- Li2AgPS4 (space group I-42m): PBEsol+D3(BJ) unit-cell volume (16 atoms) 299.0 Å³, volume per atom 18.69 Å³
- Ba3Dy2P4S16 (space group Pbcn): rVV10 unit cell volume 2515 Å³, number of atoms in the cell 100
- Ni6SrBa (space group R-3m, no. 166): PET-OMat-S (machine-learned potential) cell volume V (hexagonal axes) 454.0 Å³, number of formula units Z 3
- GaGe2Sb (space group I-42d, no. 122): r2SCAN volume of the unit cell 416.5 Å³, number of atoms in the cell 16, volume per atom 26.03 Å³
- Ga6La3Ba (space group Amm2, no. 38): r2SCAN unit cell volume (20 atoms) 543.8 Å³
- WTa4N5 (space group P-6m2, no. 187): PET-OMat-S (machine-learned potential) unit cell volume 108.5 Å³, number of atoms in the cell 10
- NbSi2C3 (space group Imm2): PET-OMat-S (machine-learned potential) conventional cell volume 140.7 Å³, number of formula units Z 2, volume per atom 11.73 Å³
- YbFe4Ge2 (space group P42/mnm): SevenNet-l3i5 (machine-learned potential) unit cell volume 202.6 Å³, number of atoms in the cell 14, volume per atom 14.47 Å³
- Cu4V2O9 (space group P-1): r2SCAN conventional cell volume (15 atoms) 198.5 Å³
- WCu2Ag (space group P4/mmm): vdW-DF3-opt1 conventional cell volume 55.47 Å³, number of formula units Z 1
- Sn2SeTe (space group R-3m, no. 166): TPSS volume of the conventional unit cell (hexagonal axes) 714.3 Å³, number of formula units Z 6
- TiMgBa3SiO8 (space group Cm, no. 8): r2SCANh cell volume V (Z = 2) 414.4 Å³, volume per atom 14.80 Å³
- TaHfN2 (space group P-6m2, no. 187): PET-OMAD-S (machine-learned potential) volume of the unit cell (Z = 1) 43.42 Å³
- Cd5ZnSe2Te4 (space group P3m1): vdW-DF-C09 volume of the conventional unit cell (12 atoms) 370.4 Å³, volume per atom 30.86 Å³
- orthorhombic Np: r2SCAN cell volume 145.4 Å³, number of atoms in the cell 8
- TiW3P4 (space group Pm): PBEsol unit cell volume (Z = 1) 115.0 Å³, volume per atom 14.38 Å³
- Zn2Ba2ClF7 (space group P21/m, no. 11): r2SCAN volume of the conventional unit cell (Z = 2) 379.4 Å³, volume per atom 15.81 Å³
- CoBa3O5 (space group I4/mcm, no. 140): r2SCAN+U cell volume (36 atoms) 618.1 Å³
- MgB16N16 (space group P-6m2, no. 187): r2SCAN volume of the unit cell 651.4 Å³, number of formula units Z 1
- ordered Sn0.5Ge0.5Se0.125S0.125Te0.75 (space group Pm, no. 6): PET-OMAD-S (machine-learned potential) conventional cell volume (16 atoms) 432.6 Å³
- monoclinic fergusonite NbLuO4: PBEsol volume of the unit cell 280.7 Å³, number of formula units Z 4
- TiZr2Si2 (space group P4/mbm, no. 127): PET-OMAD-S (machine-learned potential) unit cell volume 172.3 Å³, number of formula units Z 2
- ordered HgSn0.5Ge0.5P2 (space group I-4, no. 82): CAM-B3LYP+SOC cell volume 381.1 Å³, number of atoms in the cell 16, volume per atom 23.82 Å³
- In3Ga2As4Sb (space group Cm): PET-OMat-S (machine-learned potential) cell volume V (20 atoms) 568.6 Å³, volume per atom 28.43 Å³